Computed values

BeAl6O10 (beryllium aluminum oxide) (P2_1/c, no. 14) by AM05 -> unit-cell volume (Z = 8) 1190 Å³